Computed values

We ran r2SCAN on trigonal ZrTiCSb in P3̄m1 and found that its Bader partial charge averaged over Zr sites is 1.62 e, its Bader partial charge averaged over Ti sites is 1.51 e, its Bader partial charge averaged over C sites is -2.14 e and its Bader partial charge averaged over Sb sites is -0.99 e.
When amorphous In47Zn27Sn26 oxide is calculated with r2SCAN with HSE06's shift (remark: a learned potential made the glass), the refractive index n at λ = 633 nm is 2.134.
We ran HSE06 + spin-orbit coupling on electrons in aluminate sodalite Sr₄Al₆O₁₂S and found that its absolute Seebeck coefficient S(T = 600 K) at doping level N = 1e+18 cm⁻³ is -476 μV K⁻¹, its absolute Seebeck coefficient S(T = 600 K) at doping level N = 1e+19 cm⁻³ is -281 μV K⁻¹ and its absolute Seebeck coefficient S(T = 600 K) at doping level N = 1e+20 cm⁻³ is -111 μV K⁻¹.
When Rb3PbCl5 in Pnma is calculated with r2SCAN+rVV10 and r2SCAN, the conduction-band Fröhlich electron–phonon coupling constant is 9.28 and the ⟨ħω_LO⟩ is 21 meV.
We ran r2SCAN on monoclinic Ca₂Ni₂Ga in C2/c and found that its spectral width of the hyperbolic regime is 0.00 eV and its average imaginary part of the interband relative permittivity (800–2500 nm) is 40.
When Cs2IrCl2Br4 in I4/mmm is calculated with PBEsol, the volume per atom is 31 Å³/atom.
When cubic Lu₄Pd₃PtBi₄ in P4̄3m is calculated with PET-OMat-S (machine-learned potential), the polycrystalline longitudinal sound velocity is 3.427 km s⁻¹, the transverse acoustic velocity v_T in polycrystalline form is 1.852 km s⁻¹ and the θ_D from the mean sound velocity is 211.5 K.
When triclinic C₁₀H₁₅N₉Zn in P1̄ is calculated with r2SCAN+rVV10, the electron effective mass is 16.00 m_0.
When monoclinic ordered Ba₁.₅Sr₀.₅MgSi₂O₇ in Cm is calculated with r2SCAN, the refractive index for light polarized at θ = 88° from z and φ = 0° from x is 1.662, the refractive index for polarisation parallel to the b-axis is 1.667 and the refractive index for light polarized at θ = 2° from z and φ = 180° from x is 1.689.
We ran r2SCAN shifted to the HSE06 gap on triclinic Sr₂FeN₂ in P1̄ and found that its calculated absorption onset energy minus bandgap is 0.65 eV, its lowest photon energy with direct absorption coefficient α_dir ≥ 10 μm⁻¹ is 2.52 eV, its direct contribution to the absorption coefficient at 589 nm is 3.5 per μm and its ideal solar cell efficiency η (thickness L = 0.5 μm, direct absorption) is 19.6 %.
When trigonal K₂SO₃ in P3̄m1 is calculated with r2SCAN, the high-frequency dielectric constant ε_∞ is 2.40, the ionic dielectric constant is 4.45, the index of refraction (n) is 1.55, the birefringence Δn is 0.034, the sub-gap reflectivity R is 0.046 and the α_e is 8.08 Å³ per formula unit.
We ran r2SCAN on orthorhombic LiBaPu₂N₄ in Cmcm and found that its Bader partial charge averaged over Li sites is 0.85 e, its Bader partial charge averaged over Ba sites is 1.39 e, its Bader partial charge averaged over Pu sites is 2.01 e and its Bader partial charge averaged over N sites is -1.56 e.